Crystal & Symmetry & Theory & Result \\
\hline
potassium tin hydride (KSnH) & #11 & HSE12 & calculated minimum direct energy gap 1.041 eV \\
At$_2$Br$_5$Ca$_2$Fr$_3$ & #139 & r2SCAN+rVV10 & E_above_hull 0.0 meV atom⁻¹; theoretical density 5.21 g/cm3; spin-orbit-corrected formation energy per atom -2.005 eV atom⁻¹ \\
cesium manganese bromide (Cs$_3$Mn$_2$Br$_8$) & #166 & DFT-r2SCAN & mean-field ordering temperature 169 K; Weiss constant θ 168 K \\
Pb2Ga2S5 & Pbca & r2SCAN+rVV10 & average volume per atom 22.9 Å³ per atom \\